r²SCAN run on Ag5Au12Ga2 [C2/m] finished: energy above hull = 34 meV/atom, cohesive energy = 3.28 eV/atom, states at Fermi level = 0.24 per eV per atom, unenhanced Sommerfeld coefficient = 11.0 mJ/(mol K²), density = 15.07 g/cm³, formation energy with spin-orbit coupling = -0.066 eV/atom
r²SCAN run on Ni3Sn2 with Au on 5 of 12 Ni sites and Zn on 4 of 8 Sn sites (remark: it fails the test of stability) finished: volume change on forming from the elements = -3.69 %, heat of formation = -0.1730 eV/atom, energy above competing phases = 0.0595 eV/atom
r²SCAN run on Y3Pt4In2 [C2/m] finished: energy above hull = 90 meV/atom, cohesive energy = 5.50 eV/atom, states at Fermi level = 0.53 per eV per atom, unenhanced Sommerfeld coefficient = 11.25 mJ/(mol K²), density = 10.87 g/cm³, formation energy with spin-orbit coupling = -1.040 eV/atom
PBEsol+DMFT run on W5VN6 [P-6m2] finished: electronic heat capacity coefficient γ = 14.46 mJ/(mol K²)
r²SCAN run on CaNiGe2 [Cmcm] finished: energy above hull = 0.0 meV/atom, cohesive energy = 4.19 eV/atom, states at Fermi level = 0.42 per eV per atom, unenhanced Sommerfeld coefficient = 3.96 mJ/(mol K²), density = 5.56 g/cm³
r²SCAN run on BaFe3Ge2 [P63/mmc] finished: energy above hull = 105 meV/atom, cohesive energy = 4.18 eV/atom, states at Fermi level = 0.65 per eV per atom, unenhanced Sommerfeld coefficient = 9.24 mJ/(mol K²), density = 6.55 g/cm³
PBEsol+DMFT run on TiAlB4 [P6/mmm], 1 + 1 superlattice finished: electronic heat capacity coefficient γ = 4.548 mJ/(mol K²)
r²SCAN run on LaCrO4(OH) [P21/c] finished: isochoric heat capacity (50 K) = 31.2 J/(mol K), isochoric heat capacity (100 K) = 69.6 J/(mol K), isochoric heat capacity (200 K) = 114.4 J/(mol K), isochoric heat capacity (298 K) = 139.2 J/(mol K), isochoric heat capacity (600 K) = 172.8 J/(mol K), isochoric heat capacity (1000 K) = 184.8 J/(mol K)